Calculated properties

We ran r2SCAN+U on cubic Ca6MnO8 [Fm-3m, #225] and found that its isochoric heat capacity CV at T = 50 K is 22 J/(mol K), its isochoric heat capacity CV at T = 100 K is 104 J/(mol K), its isochoric heat capacity CV at T = 200 K is 242 J/(mol K), its isochoric heat capacity CV at T = 298 K is 302 J/(mol K), its isochoric heat capacity CV at T = 600 K is 354 J/(mol K) and its isochoric heat capacity CV at T = 1000 K is 366 J/(mol K). We ran r2SCAN+U on rhombohedral SrMn(BO3)2 [R-3, #148] and found that its isochoric heat capacity CV at T = 50 K is 20 J/(mol K), its isochoric heat capacity CV at T = 100 K is 57 J/(mol K), its isochoric heat capacity CV at T = 200 K is 118 J/(mol K), its isochoric heat capacity CV at T = 298 K is 156 J/(mol K), its isochoric heat capacity CV at T = 600 K is 211 J/(mol K) and its isochoric heat capacity CV at T = 1000 K is 233 J/(mol K). We ran r2SCAN+rVV10 on tetragonal MgCdTe2 [I-42d, #122] and found that its isochoric heat capacity CV at T = 50 K is 45.2 J/(mol K), its isochoric heat capacity CV at T = 100 K is 72.8 J/(mol K), its isochoric heat capacity CV at T = 200 K is 90.8 J/(mol K), its isochoric heat capacity CV at T = 298 K is 95.6 J/(mol K), its isochoric heat capacity CV at T = 600 K is 98.8 J/(mol K) and its isochoric heat capacity CV at T = 1000 K is 99.2 J/(mol K). When tetragonal K5AuO2Te [P4/mmm, #123] is calculated with r2SCAN+rVV10, the isochoric heat capacity CV at T = 50 K is 95.4 J/(mol K), the isochoric heat capacity CV at T = 100 K is 156.6 J/(mol K), the isochoric heat capacity CV at T = 200 K is 195.3 J/(mol K), the isochoric heat capacity CV at T = 298 K is 208.8 J/(mol K), the isochoric heat capacity CV at T = 600 K is 219.6 J/(mol K) and the isochoric heat capacity CV at T = 1000 K is 223.2 J/(mol K). We ran r²SCAN on Cu2ZnSnSe2S2 [Fmm2] and found that its isochoric heat capacity CV at T = 50 K is 65.6 J/(mol K), its isochoric heat capacity CV at T = 100 K is 125.6 J/(mol K), its isochoric heat capacity CV at T = 200 K is 172.8 J/(mol K), its isochoric heat capacity CV at T = 298 K is 186.4 J/(mol K), its isochoric heat capacity CV at T = 600 K is 196.0 J/(mol K) and its isochoric heat capacity CV at T = 1000 K is 198.4 J/(mol K). As measured, MnO2 (phase not stated) has a heat capacity of 54.24 J/(mol K) (298 K). When spinel MnO2 is calculated with r2SCAN+U, the isochoric heat capacity CV at T = 50 K is 3.3 J/(mol K), the isochoric heat capacity CV at T = 100 K is 12.0 J/(mol K), the isochoric heat capacity CV at T = 200 K is 35.1 J/(mol K), the isochoric heat capacity CV at T = 298 K is 51.0 J/(mol K), the isochoric heat capacity CV at T = 600 K is 67.5 J/(mol K) and the isochoric heat capacity CV at T = 1000 K is 72.0 J/(mol K). When Li2Ag3PuO6 [C2/m] is calculated with r²SCAN, the isochoric heat capacity CV at T = 50 K is 61 J/(mol K), the isochoric heat capacity CV at T = 100 K is 120 J/(mol K), the isochoric heat capacity CV at T = 200 K is 204 J/(mol K), the isochoric heat capacity CV at T = 298 K is 245 J/(mol K), the isochoric heat capacity CV at T = 600 K is 283 J/(mol K) and the isochoric heat capacity CV at T = 1000 K is 293 J/(mol K). When cubic Sc3Ni20B6 [Fm-3m, #225] is calculated with r²SCAN, the isochoric heat capacity CV at T = 50 K is 81 J/(mol K), the isochoric heat capacity CV at T = 100 K is 296 J/(mol K), the isochoric heat capacity CV at T = 200 K is 528 J/(mol K), the isochoric heat capacity CV at T = 298 K is 618 J/(mol K), the isochoric heat capacity CV at T = 600 K is 693 J/(mol K) and the isochoric heat capacity CV at T = 1000 K is 713 J/(mol K). We ran r²SCAN on KTlO2 [R-3m] and found that its isochoric heat capacity CV at T = 50 K is 22.4 J/(mol K), its isochoric heat capacity CV at T = 100 K is 49.6 J/(mol K), its isochoric heat capacity CV at T = 200 K is 78.0 J/(mol K), its isochoric heat capacity CV at T = 298 K is 88.4 J/(mol K), its isochoric heat capacity CV at T = 600 K is 96.8 J/(mol K) and its isochoric heat capacity CV at T = 1000 K is 98.8 J/(mol K). When tetragonal MnCo3Al2 [P4/mmm, #123] is calculated with r²SCAN, the isochoric heat capacity CV at T = 50 K is 12.0 J/(mol K), the isochoric heat capacity CV at T = 100 K is 57.0 J/(mol K), the isochoric heat capacity CV at T = 200 K is 111.6 J/(mol K), the isochoric heat capacity CV at T = 298 K is 130.8 J/(mol K), the isochoric heat capacity CV at T = 600 K is 144.6 J/(mol K) and the isochoric heat capacity CV at T = 1000 K is 147.6 J/(mol K). When hexagonal YNi3Ga2 [P6/mmm, #191] is calculated with r²SCAN, the isochoric heat capacity CV at T = 50 K is 39.6 J/(mol K), the isochoric heat capacity CV at T = 100 K is 93.6 J/(mol K), the isochoric heat capacity CV at T = 200 K is 130.8 J/(mol K), the isochoric heat capacity CV at T = 298 K is 140.4 J/(mol K), the isochoric heat capacity CV at T = 600 K is 147.6 J/(mol K) and the isochoric heat capacity CV at T = 1000 K is 148.8 J/(mol K). When HgS (P3221) is measured, the heat capacity is 48.8 J/(mol K) (α (cinnabar), 298 K). We ran r2SCAN+rVV10 on alpha-HgS and found that its isochoric heat capacity CV at T = 50 K is 23.2 J/(mol K), its isochoric heat capacity CV at T = 100 K is 33.6 J/(mol K), its isochoric heat capacity CV at T = 200 K is 43.2 J/(mol K), its isochoric heat capacity CV at T = 298 K is 46.6 J/(mol K), its isochoric heat capacity CV at T = 600 K is 49.0 J/(mol K) and its isochoric heat capacity CV at T = 1000 K is 49.6 J/(mol K). We ran r²SCAN on cubic Ru2MnGe [Fm-3m, #225] and found that its isochoric heat capacity CV at T = 50 K is 17.2 J/(mol K), its isochoric heat capacity CV at T = 100 K is 55.2 J/(mol K), its isochoric heat capacity CV at T = 200 K is 84.4 J/(mol K), its isochoric heat capacity CV at T = 298 K is 92.4 J/(mol K), its isochoric heat capacity CV at T = 600 K is 98.0 J/(mol K) and its isochoric heat capacity CV at T = 1000 K is 99.2 J/(mol K). When orthorhombic In5S5Br [Pmn2_1, #31] is calculated with r²SCAN, the isochoric heat capacity CV at T = 50 K is 102 J/(mol K), the isochoric heat capacity CV at T = 100 K is 179 J/(mol K), the isochoric heat capacity CV at T = 200 K is 240 J/(mol K), the isochoric heat capacity CV at T = 298 K is 257 J/(mol K), the isochoric heat capacity CV at T = 600 K is 270 J/(mol K) and the isochoric heat capacity CV at T = 1000 K is 273 J/(mol K). We ran r²SCAN on orthorhombic ZrMnSi [Pnma, #62] and found that its isochoric heat capacity CV at T = 50 K is 9.9 J/(mol K), its isochoric heat capacity CV at T = 100 K is 34.2 J/(mol K), its isochoric heat capacity CV at T = 200 K is 58.5 J/(mol K), its isochoric heat capacity CV at T = 298 K is 66.6 J/(mol K), its isochoric heat capacity CV at T = 600 K is 72.6 J/(mol K) and its isochoric heat capacity CV at T = 1000 K is 74.1 J/(mol K). Experimentally, Cs2U2O7 (C2/m) has a heat capacity of 231.2 J/(mol K) (298.15 K, low-temperature calorimetry). When monoclinic Cs2U2O7 [C2/m, #12] is calculated with r²SCAN, the isochoric heat capacity CV at T = 50 K is 79 J/(mol K), the isochoric heat capacity CV at T = 100 K is 138 J/(mol K), the isochoric heat capacity CV at T = 200 K is 200 J/(mol K), the isochoric heat capacity CV at T = 298 K is 229 J/(mol K), the isochoric heat capacity CV at T = 600 K is 260 J/(mol K) and the isochoric heat capacity CV at T = 1000 K is 268 J/(mol K). When Ag(XeF2)2(PF6) [I4/mcm] is calculated with r2SCAN+rVV10, the isochoric heat capacity CV at T = 50 K is 109 J/(mol K), the isochoric heat capacity CV at T = 100 K is 168 J/(mol K), the isochoric heat capacity CV at T = 200 K is 241 J/(mol K), the isochoric heat capacity CV at T = 298 K is 281 J/(mol K), the isochoric heat capacity CV at T = 600 K is 328 J/(mol K) and the isochoric heat capacity CV at T = 1000 K is 340 J/(mol K). We ran r²SCAN on monoclinic Nb3O7F [Cm, #8] and found that its isochoric heat capacity CV at T = 50 K is 24 J/(mol K), its isochoric heat capacity CV at T = 100 K is 81 J/(mol K), its isochoric heat capacity CV at T = 200 K is 163 J/(mol K), its isochoric heat capacity CV at T = 298 K is 205 J/(mol K), its isochoric heat capacity CV at T = 600 K is 252 J/(mol K) and its isochoric heat capacity CV at T = 1000 K is 265 J/(mol K). When B11 TiAu [P4/nmm, #129] is calculated with r²SCAN, the isochoric heat capacity CV at T = 50 K is 16.6 J/(mol K), the isochoric heat capacity CV at T = 100 K is 32.2 J/(mol K), the isochoric heat capacity CV at T = 200 K is 43.8 J/(mol K), the isochoric heat capacity CV at T = 298 K is 47.0 J/(mol K), the isochoric heat capacity CV at T = 600 K is 49.2 J/(mol K) and the isochoric heat capacity CV at T = 1000 K is 49.6 J/(mol K). When V3Sb2 [C2/m] is calculated with r²SCAN, the isochoric heat capacity CV at T = 50 K is 30.0 J/(mol K), the isochoric heat capacity CV at T = 100 K is 74.5 J/(mol K), the isochoric heat capacity CV at T = 200 K is 108.0 J/(mol K), the isochoric heat capacity CV at T = 298 K is 116.5 J/(mol K), the isochoric heat capacity CV at T = 600 K is 122.5 J/(mol K) and the isochoric heat capacity CV at T = 1000 K is 124.0 J/(mol K). When orthorhombic SrSnO3 [Pnma, #62] is calculated with r²SCAN, the isochoric heat capacity CV at T = 50 K is 17.5 J/(mol K), the isochoric heat capacity CV at T = 100 K is 48.0 J/(mol K), the isochoric heat capacity CV at T = 200 K is 84.0 J/(mol K), the isochoric heat capacity CV at T = 298 K is 101.0 J/(mol K), the isochoric heat capacity CV at T = 600 K is 117.5 J/(mol K) and the isochoric heat capacity CV at T = 1000 K is 122.0 J/(mol K). We ran r2SCAN+rVV10 on tetragonal Ca4Sb2Te [I-42d, #122] and found that its isochoric heat capacity CV at T = 50 K is 68.6 J/(mol K), its isochoric heat capacity CV at T = 100 K is 128.8 J/(mol K), its isochoric heat capacity CV at T = 200 K is 161.0 J/(mol K), its isochoric heat capacity CV at T = 298 K is 168.0 J/(mol K), its isochoric heat capacity CV at T = 600 K is 172.9 J/(mol K) and its isochoric heat capacity CV at T = 1000 K is 174.3 J/(mol K). When tetragonal PrRh2Ge2 [I4/mmm, #139] is calculated with r²SCAN, the isochoric heat capacity CV at T = 50 K is 36.5 J/(mol K), the isochoric heat capacity CV at T = 100 K is 81.0 J/(mol K), the isochoric heat capacity CV at T = 200 K is 110.5 J/(mol K), the isochoric heat capacity CV at T = 298 K is 118.0 J/(mol K), the isochoric heat capacity CV at T = 600 K is 123.0 J/(mol K) and the isochoric heat capacity CV at T = 1000 K is 124.0 J/(mol K). When rhombohedral CaLaAsTe [R3m, #160] is calculated with r2SCAN+rVV10, the isochoric heat capacity CV at T = 50 K is 40.4 J/(mol K), the isochoric heat capacity CV at T = 100 K is 75.2 J/(mol K), the isochoric heat capacity CV at T = 200 K is 92.4 J/(mol K), the isochoric heat capacity CV at T = 298 K is 96.4 J/(mol K), the isochoric heat capacity CV at T = 600 K is 98.8 J/(mol K) and the isochoric heat capacity CV at T = 1000 K is 99.6 J/(mol K).